InPdTiZn (space group #216) was studied in r²SCAN, where its mean Bader charge (Ti) equals 1.33 e, its mean Bader charge (Pd) equals -1.18 e, its mean Bader charge (Zn) equals -0.32 e and its mean Bader charge (In) equals 0.17 e.
Within PBEsol, Lu3NbO7 (space group Cmcm) is found to have a bulk modulus of 157 GPa.
Mn2Fe3Zn (space group P4/mmm) was studied in r²SCAN, where its elastic constant (C11) equals 302 GPa, its elastic constant (C12) equals 6.6 GPa, its elastic constant (C13) equals 71.8 GPa, its elastic constant (C33) equals 186 GPa, its elastic constant (C44) equals 82.2 GPa and its elastic constant (C66) equals 12.4 GPa.
melt-quenched amorphous Ge$_{0.19}$As$_{0.32}$Te$_{0.21}$S$_{0.28}$ was studied in r²SCAN with HSE06's shift (remark: a learned potential made the glass; this method failed a lab check: Tauc gap, between like materials), where its theoretical Tauc gap equals 1.033 eV.